NbRh3 intermetallic [Pm-3m, #221] (at 600 K) was studied in r2SCAN, where its median free path (heat carriers) equals 15 nm, its median speed (heat carriers) equals 2.3 km/s and its median lifetime (heat carriers) equals 7.2 ps.